First-principles data

| Formula | Symmetry | Functional | ΔHf [eV atom⁻¹] | observed |
|---|---|---|---|---|
| RhCuAl2 | Fm-3m, cubic | PET-OMat-S (machine-learned potential) | -0.6 | - |
| Hg2FeWO6 | P1, triclinic | r2SCAN+U | -1.4 | - |
| LaCu5P3 | Cmcm, orthorhombic | r2SCAN meta-GGA | -0.5 | - |
| Ba3UAs4 | I-43m, cubic | DFT (PBE) | -0.7 | - |
| BiCdO2I | Cmcm, orthorhombic | HSE06 hybrid DFT | -1.0 | - |
| La2YIr2 | P4/mbm, tetragonal | r2SCAN meta-GGA | -0.7 | - |
| Cs3PtO4 | I4/mmm | r2SCAN+rVV10 | -1.3 | - |
| Cs2AgTaSe4 | C2, monoclinic | r2SCAN meta-GGA | -1.1 | - |
| FeTiO3 | Pna2_1, orthorhombic | r2SCAN+U | -2.5 | FeTiO3 (R-3): formation enthalpy -1246.4 kJ/mol (298 K) |
| Zr2O | P-3m1, trigonal | DFT (PBEsol) | -1.8 | - |
| Y2Pt2AgPb2 | P-4m2, tetragonal | r2SCAN meta-GGA | -0.8 | - |
| BaMgB2O5 | C2, monoclinic | r2SCAN+rVV10 | -2.9 | - |
| Fe3NiSi4 | R3 | r2SCAN meta-GGA | -0.3 | - |
| Na3ZnMnO5 | P1, triclinic | DFT (PBEsol) | -1.5 | - |
| Rb2Pb(SeO3)2 | R-3m, rhombohedral | r2SCAN meta-GGA | -1.4 | - |
| Heusler ZrCu2Al | Fm-3m, cubic | DFT (PBEsol) | -0.4 | - |
| InGaO2 | R-3m, rhombohedral | DFT (PBEsol) | -1.5 | - |
| BeGeN2 | I-42d, tetragonal | DFT (PBE) | -0.6 | - |
| KCuGaF6 | P-42_1m, tetragonal | r2SCAN+rVV10 | -2.6 | - |
| OsP2O | P2_1/m, monoclinic | r2SCAN meta-GGA | -0.8 | - |
| Hf9S | P-6m2, hexagonal | r2SCAN+rVV10 | -0.3 | - |
| Fr4TlIBr4 | P4mm, tetragonal | r2SCAN+rVV10 | -1.7 | - |
| ZrICl | P-6m2, hexagonal | vdW-DF-cx | -1.3 | - |
| SrAu2Be2 | I4/mmm, tetragonal | r2SCAN meta-GGA | -0.3 | - |